Q: What does DFT-r2SCAN give for TiMo5 in C2/m?
A: The interband contribution to ε2 at 0.5 eV is 93, the interband contribution to ε2 at 0.75 eV is 64, the interband contribution to ε2 at 1 eV is 52, the interband contribution to ε2 at 1.25 eV is 43, the interband contribution to ε2 at 1.5 eV is 35 and the interband contribution to ε2 at 2 eV is 27.

Task: estimate the r2SCAN+rVV10 result for Ba2Ga3Bi2 in C2/m.
Answer: interband contribution to ε2 at 0.5 eV 12, interband contribution to ε2 at 0.75 eV 8.6, interband contribution to ε2 at 1 eV 13, interband contribution to ε2 at 1.25 eV 23, interband contribution to ε2 at 1.5 eV 21 and interband contribution to ε2 at 2 eV 17

Q: What does DFT-r2SCAN give for Sc6PtCu5 in Cmmm?
A: The interband contribution to ε2 at 0.5 eV is 88, the interband contribution to ε2 at 0.75 eV is 33, the interband contribution to ε2 at 1 eV is 15, the interband contribution to ε2 at 1.25 eV is 11, the interband contribution to ε2 at 1.5 eV is 7.9 and the interband contribution to ε2 at 2 eV is 7.0.

Task: estimate the DFT-r2SCAN result for YPd2Zn in Pmmn.
Answer: interband contribution to ε2 at 0.5 eV 60, interband contribution to ε2 at 0.75 eV 55, interband contribution to ε2 at 1 eV 33, interband contribution to ε2 at 1.25 eV 24, interband contribution to ε2 at 1.5 eV 15 and interband contribution to ε2 at 2 eV 9.6

Task: estimate the DFT-r2SCAN result for Sc3Pt4Ga4 in Immm.
Answer: interband contribution to ε2 at 3 eV 13 and interband contribution to ε2 at 5 eV 7.5

Q: What does r2SCAN+rVV10 give for Ca3Cu2Sn2P4 in P-3m1?
A: The interband contribution to ε2 at 0.5 eV is 0.45, the interband contribution to ε2 at 0.75 eV is 0.11, the interband contribution to ε2 at 1 eV is 0.08, the interband contribution to ε2 at 1.25 eV is 0.39, the interband contribution to ε2 at 1.5 eV is 1.3 and the interband contribution to ε2 at 2 eV is 5.1.

Q: What does DFT-r2SCAN give for CaAu3Al3 in P21/m?
A: The interband contribution to ε2 at 3 eV is 10 and the interband contribution to ε2 at 5 eV is 5.0.

Task: estimate the DFT-r2SCAN result for Cu4AgSn in F-43m.
Answer: interband contribution to ε2 at 0.5 eV 125, interband contribution to ε2 at 0.75 eV 44, interband contribution to ε2 at 1 eV 21, interband contribution to ε2 at 1.25 eV 12, interband contribution to ε2 at 1.5 eV 15 and interband contribution to ε2 at 2 eV 19

Q: What does DFT-r2SCAN give for SrCa2Ir in Pnma?
A: The interband contribution to ε2 at 0.5 eV is 37, the interband contribution to ε2 at 0.75 eV is 30, the interband contribution to ε2 at 1 eV is 23, the interband contribution to ε2 at 1.25 eV is 21, the interband contribution to ε2 at 1.5 eV is 16 and the interband contribution to ε2 at 2 eV is 13.

Q: What does DFT-r2SCAN give for Gd2MgTl in Fm-3m?
A: The interband contribution to ε2 at 0.5 eV is 38, the interband contribution to ε2 at 0.75 eV is 36, the interband contribution to ε2 at 1 eV is 39, the interband contribution to ε2 at 1.25 eV is 30, the interband contribution to ε2 at 1.5 eV is 24 and the interband contribution to ε2 at 2 eV is 23.

Q: What does DFT-r2SCAN give for SrPdIn5 in P4/mmm?
A: The interband contribution to ε2 at 0.5 eV is 68, the interband contribution to ε2 at 0.75 eV is 56, the interband contribution to ε2 at 1 eV is 52, the interband contribution to ε2 at 1.25 eV is 44, the interband contribution to ε2 at 1.5 eV is 36 and the interband contribution to ε2 at 2 eV is 19.

Task: estimate the DFT-r2SCAN result for Sc2Ru5SiB2 in P4/mbm.
Answer: interband contribution to ε2 at 3 eV 17 and interband contribution to ε2 at 5 eV 13

Q: What does DFT-r2SCAN give for NiAgAl2 in P4/mmm?
A: The interband contribution to ε2 at 3 eV is 12 and the interband contribution to ε2 at 5 eV is 7.7.

Task: estimate the DFT-r2SCAN result for Zr6NiBi2 in P-62m.
Answer: interband contribution to ε2 at 0.5 eV 37, interband contribution to ε2 at 0.75 eV 34, interband contribution to ε2 at 1 eV 30, interband contribution to ε2 at 1.25 eV 32, interband contribution to ε2 at 1.5 eV 29 and interband contribution to ε2 at 2 eV 20

Task: estimate the DFT-r2SCAN result for TiFe2Pt3 in Pmmm.
Answer: interband contribution to ε2 at 3 eV 18 and interband contribution to ε2 at 5 eV 8.7

Q: What does DFT-r2SCAN give for Rh2Al9 in P21/c?
A: The interband contribution to ε2 at 3 eV is 23 and the interband contribution to ε2 at 5 eV is 8.3.

Q: What does DFT-r2SCAN give for CaNi4Ge2 in P42/mnm?
A: The interband contribution to ε2 at 3 eV is 8.3 and the interband contribution to ε2 at 5 eV is 5.5.

Task: estimate the DFT-r2SCAN result for LaY3Pt2 in Pmc21.
Answer: interband contribution to ε2 at 3 eV 7.7 and interband contribution to ε2 at 5 eV 10

Q: What does DFT-r2SCAN give for LuV2Al20 in Fd-3m?
A: The interband contribution to ε2 at 3 eV is 22 and the interband contribution to ε2 at 5 eV is 7.4.

Q: What does DFT-r2SCAN give for Ti4NbN4 in I4/m?
A: The interband contribution to ε2 at 0.5 eV is 62, the interband contribution to ε2 at 0.75 eV is 51, the interband contribution to ε2 at 1 eV is 41, the interband contribution to ε2 at 1.25 eV is 34, the interband contribution to ε2 at 1.5 eV is 29 and the interband contribution to ε2 at 2 eV is 26.

Task: estimate the DFT-r2SCAN result for Hf6RuTe2 in P-62m.
Answer: interband contribution to ε2 at 3 eV 16 and interband contribution to ε2 at 5 eV 9.5

Task: estimate the DFT-r2SCAN result for Sc4BiP3 in P63/mmc.
Answer: interband contribution to ε2 at 0.5 eV 16, interband contribution to ε2 at 0.75 eV 27, interband contribution to ε2 at 1 eV 22, interband contribution to ε2 at 1.25 eV 11, interband contribution to ε2 at 1.5 eV 7.4 and interband contribution to ε2 at 2 eV 14

Q: What does DFT-r2SCAN give for Cu2AsTeSe2 in Cmc21?
A: The interband contribution to ε2 at 0.5 eV is 21, the interband contribution to ε2 at 0.75 eV is 9.5, the interband contribution to ε2 at 1 eV is 8.5, the interband contribution to ε2 at 1.25 eV is 6.7, the interband contribution to ε2 at 1.5 eV is 7.1 and the interband contribution to ε2 at 2 eV is 9.2.

Task: estimate the DFT-r2SCAN result for Hf3CoIn in P21/m.
Answer: interband contribution to ε2 at 3 eV 17 and interband contribution to ε2 at 5 eV 8.8

Q: What does DFT-r2SCAN give for TiIr in Amm2?
A: The interband contribution to ε2 at 3 eV is 25 and the interband contribution to ε2 at 5 eV is 14.

Q: What does DFT-r2SCAN give for ZrTiSbAs in P-3m1?
A: The interband contribution to ε2 at 0.5 eV is 52, the interband contribution to ε2 at 0.75 eV is 40, the interband contribution to ε2 at 1 eV is 34, the interband contribution to ε2 at 1.25 eV is 25, the interband contribution to ε2 at 1.5 eV is 21 and the interband contribution to ε2 at 2 eV is 18.

Q: What does DFT-r2SCAN give for La3Ga4Ge in I4/mcm?
A: The interband contribution to ε2 at 0.5 eV is 76, the interband contribution to ε2 at 0.75 eV is 51, the interband contribution to ε2 at 1 eV is 26, the interband contribution to ε2 at 1.25 eV is 23, the interband contribution to ε2 at 1.5 eV is 19 and the interband contribution to ε2 at 2 eV is 17.

Q: What does DFT-r2SCAN give for Ca2AgSi3 in Fmmm?
A: The interband contribution to ε2 at 0.5 eV is 10, the interband contribution to ε2 at 0.75 eV is 14, the interband contribution to ε2 at 1 eV is 20, the interband contribution to ε2 at 1.25 eV is 12, the interband contribution to ε2 at 1.5 eV is 9.1 and the interband contribution to ε2 at 2 eV is 13.

Q: What does DFT-r2SCAN give for Ni2VGa in I4/mmm?
A: The interband contribution to ε2 at 0.5 eV is 70, the interband contribution to ε2 at 0.75 eV is 47, the interband contribution to ε2 at 1 eV is 34, the interband contribution to ε2 at 1.25 eV is 22, the interband contribution to ε2 at 1.5 eV is 17 and the interband contribution to ε2 at 2 eV is 20.

Q: What does r2SCAN+rVV10 give for indium bismuthide in P63/m?
A: The interband contribution to ε2 at 0.5 eV is 142, the interband contribution to ε2 at 0.75 eV is 89, the interband contribution to ε2 at 1 eV is 64, the interband contribution to ε2 at 1.25 eV is 64, the interband contribution to ε2 at 1.5 eV is 44 and the interband contribution to ε2 at 2 eV is 30.

Task: estimate the DFT-r2SCAN result for TiNbC in R-3m.
Answer: interband contribution to ε2 at 0.5 eV 68, interband contribution to ε2 at 0.75 eV 39, interband contribution to ε2 at 1 eV 27, interband contribution to ε2 at 1.25 eV 24, interband contribution to ε2 at 1.5 eV 27 and interband contribution to ε2 at 2 eV 17

Task: estimate the DFT-r2SCAN result for ThOs2Si2 in I4/mmm.
Answer: interband contribution to ε2 at 3 eV 11 and interband contribution to ε2 at 5 eV 11